Ga-doped 4H-SiC (10^17 cm⁻³) grown at 1550 °C with an anion share of 0.8 | VASP (PBEsol with hybrid band edges) | log₁₀ of the hole density in cm⁻³: 14.43 | log10 of the solid solubility limit in atoms/cm³: 18.06 | dopant supersaturation: -0.608 eV
Li2ZrS3 (C2/c) | r²SCAN | density ρ: 3.12 g/cc | energy above the lowest-energy combination of other phases: 18 meV per atom | atomisation energy per atom: 4.66 eV per atom
I3 Li1 Sn1 (Imm2, orthorhombic) | r2SCAN+rVV10 | net magnetic moment μ: 0.00 μB per atom
Ge1 Ni1 Zn1 (F-43m, cubic) | r²SCAN | net magnetic moment μ: 0.00 μB per atom
MoO(PO4) (Cc) | r2SCAN+U | volumetric swelling on lithium uptake: 8.7 % | mean lithium intercalation potential: 3.28 V | average binding energy E$_b$ of Li in the voids of the host lattice: 3.28 eV per atom | inserted Li per f.u.: 1 | ΔE vs. competing phases (Li-filled host): 12 meV per atom
Au1 F3 La2 O2 (P-3m1, trigonal) | HSE06 | formation enthalpy: -3.20 eV per atom
B32 LiZn | r²SCAN | density ρ: 4.24 g/cc | atomisation energy per atom: 1.73 eV per atom | total DOS at the Fermi energy: 0.293 per eV per atom
C1 Ge2 Si1 (P-4m2, tetragonal) | PBEsol | density of states N(E) averaged over approximately E$_F$ ± 0.2 eV: 0.069 states/eV per atom | G$_H$: 74.59 GPa | VRH Young's modulus: 182.8 GPa | elastic stiffness constant C$_{11}$: 200.3 GPa | elastic stiffness constant C$_{12}$: 55.65 GPa | elastic stiffness constant C$_{13}$: 70.84 GPa